Calculations on Ga1 In1 O4 Zn1 in R3m, no. 160 (temperature: 300, grain: 20) with HSE yield a lattice thermal conductivity along c at 300 K by the Boltzmann equation in HSE06 of 17.58 W/(m K).